Simulation summary

Formula & Space group & Theory & Result \\
\hline
K4Ge3Si16B4 & P-43n & HSE06 hybrid DFT & calculated least direct gap 1.80 eV; calculated band gap with spin-orbit coupling 1.74 eV \\
BaSn2TeSe2 & P-3m1 & r²SCAN+rVV10 & calculated least direct gap 0.94 eV \\
Sr6Bi2AsN & P21/c & HSE06 hybrid DFT & calculated least direct gap 1.00 eV; calculated band gap with spin-orbit coupling 0.72 eV; calculated least direct gap with spin-orbit coupling 0.72 eV \\
CsLaMnS3 & Cmcm & r²SCAN+rVV10 & calculated least direct gap 2.07 eV \\
LaEuCuS3 & Pnma & HSE06 hybrid DFT & calculated least direct gap 1.16 eV \\
Fe2SnI8 & C2/m & HSE06 hybrid DFT & calculated least direct gap 1.63 eV; calculated band gap with spin-orbit coupling 1.57 eV \\
Sr2Cu(BO3)2 & C2/m & HSE06 hybrid DFT & calculated least direct gap 4.10 eV \\
BaCaPb2Cl8 & Pmmm & HSE06 hybrid DFT & calculated least direct gap 4.27 eV; calculated band gap with spin-orbit coupling 3.78 eV; calculated least direct gap with spin-orbit coupling 3.78 eV \\